Calculated properties

Compound  Space group  Theory  Result
CrTiBr₆  C2/c, no. 15  r²SCAN+U+rVV10  EFG Vzz (Cr) 0.55 ×10²¹ V/m²; EFG asymmetry (Cr) 0.01; absolute value of the nuclear quadrupole coupling constant of chromium 2.00 MHz; max. NQR freq. (Cr) 0.999 MHz; EFG Vzz (Ti) 8.33 ×10²¹ V/m²; EFG asymmetry (Ti) 0.18
Sc2FeZn6  C2/m  r2SCAN meta-GGA  EFG Vzz (Sc) 2.01 ×10²¹ V/m²; EFG asymmetry (Sc) 0.31; absolute value of the nuclear quadrupole coupling constant of scandium 10.7 MHz; max. NQR freq. (Sc) 2.27 MHz; EFG Vzz (Fe) -3.14 ×10²¹ V/m²; EFG asymmetry (Fe) 0.16
LiMnInF₆  P4₂nm, no. 102  r²SCAN+U  EFG Vzz (Li) -0.044 ×10²¹ V/m²; EFG asymmetry (Li) 0.02; absolute value of the nuclear quadrupole coupling constant of lithium 0.042 MHz; max. NQR freq. (Li) 0.021 MHz; EFG Vzz (Mn) 2.49 ×10²¹ V/m²; EFG asymmetry (Mn) 0.08
La₆Co₃Ag  P2₁/m, no. 11  r2SCAN meta-GGA  EFG Vzz (Ag) 2.19 ×10²¹ V/m²; EFG asymmetry (Ag) 0.69
RbAg2PSe3S  Cm  r²SCAN+rVV10  EFG Vzz (Rb) 1.45 ×10²¹ V/m²; EFG asymmetry (Rb) 0.28; absolute value of the nuclear quadrupole coupling constant of rubidium 4.69 MHz; max. NQR freq. (Rb) 2.38 MHz; EFG Vzz (Ag) 8.03 ×10²¹ V/m²; EFG asymmetry (Ag) 0.05
LaAgW₂O₈  P1̄, no. 2  r2SCAN meta-GGA  EFG Vzz (W) -28.1 ×10²¹ V/m²; EFG asymmetry (W) 0.56
TiMoAuAl  Pmmm, no. 47  r2SCAN meta-GGA  EFG Vzz (Ti) 3.50 ×10²¹ V/m²; EFG asymmetry (Ti) 0.49; absolute value of the nuclear quadrupole coupling constant of titanium 20.9 MHz; max. NQR freq. (Ti) 4.36 MHz; EFG Vzz (Mo) 6.92 ×10²¹ V/m²; EFG asymmetry (Mo) 0.80
KSr₂SbBr₈  P2/m, no. 10  r²SCAN+rVV10  EFG Vzz (K) 1.53 ×10²¹ V/m²; EFG asymmetry (K) 0.77; absolute value of the nuclear quadrupole coupling constant of potassium 2.22 MHz; max. NQR freq. (K) 1.22 MHz; EFG Vzz (Sr) -2.14 ×10²¹ V/m²; EFG asymmetry (Sr) 0.96
AgMg5S6  C2/m  r2SCAN meta-GGA  EFG Vzz (Ag) -5.95 ×10²¹ V/m²; EFG asymmetry (Ag) 0.09
Ca₄In₃Sn  P4/mmm, no. 123  r2SCAN meta-GGA  EFG Vzz (Sn) -3.06 ×10²¹ V/m²; EFG asymmetry (Sn) 0.00
YbAuBi  P6₃mc, no. 186  r²SCAN+rVV10  EFG Vzz (Bi) 7.66 ×10²¹ V/m²; EFG asymmetry (Bi) 0.00; absolute value of the nuclear quadrupole coupling constant of bismuth 78.1 MHz; max. NQR freq. (Bi) 13.0 MHz
C₁₂H₁₄MgN₄O₁₀  P1̄, no. 2  r²SCAN+rVV10  EFG Vzz (Mg) -0.85 ×10²¹ V/m²; EFG asymmetry (Mg) 0.19; absolute value of the nuclear quadrupole coupling constant of magnesium 4.10 MHz; max. NQR freq. (Mg) 1.22 MHz